First-principles data

AlCu2OsZr2 (space group P-3m1) by r2SCAN meta-GGA -> net moment 0.00 μB/formula unit
UNa2O4 (space group C2/m) by r²SCAN+rVV10 -> total magnetic moment 0.00 μB per formula unit